* Al2SiSe (#122), temperature: 300: hybrid DFT (HSE06) highest principal lattice thermal conductivity at 300 K from the Peierls–Boltzmann equation with the HSE06 hybrid functional 18.04 W m⁻¹ K⁻¹, average isotopically pure lattice thermal conductivity at 300 K (BTE, HSE06) 18.53 W m⁻¹ K⁻¹, fractional four-phonon scattering rate Γ4/Γ_tot of heat-carrying phonons at 300 K from the HSE06 Boltzmann transport equation (BTE) 7.6 %, MFP below which phonons contribute 50% of κ_lat at 300 K (HSE06, BTE) 119.8 nm, lattice thermal conductivity along the a axis at 300 K from the Boltzmann transport equation with HSE06 18.04 W m⁻¹ K⁻¹, κL along b at 300 K (BTE, HSE06) 18.04 W m⁻¹ K⁻¹